| Crystal | Space group | Theory | Computed direct gap Eg,dir with spin-orbit coupling included [eV] |
|---|---|---|---|
| Sr7Sn(BO3)6 | R-3 | DFT (r2SCAN) | 4.64 |